Computed values

Within r2SCAN, hexagonal In₅NiY₃ [P-62m] is found to have a conventional cell volume of 211.2 Å³, a number of atoms in the cell of 9 and a volume per atom of 23.47 Å³.

tetragonal Mg₂SiSe₄ [I-4] was studied in HSEsol, where its conventional cell volume equals 348.7 Å³ and its number of formula units Z equals 2.

HfTi2Zn3 [P4/mmm] was studied in PBEsol, where its conventional cell volume (Z = 1) equals 94.07 Å³.

Within LDA, monoclinic Sn₃Pb₃SeS₅ [Cm] is found to have a conventional cell volume of 599.0 Å³ and a number of atoms in the cell of 24.